Simulation summary

At the r2SCAN+SOC level, Cr₂MnSi in Immm, No. 71 shows an orbital moments (spins along a, Mn) of 0.014 μB.
According to r2SCAN, Va_Ge× in barium germanate in P2₁2₁2₁, No. 19 (at the Ge-rich extreme) has a change of net moment of 0.0 μB.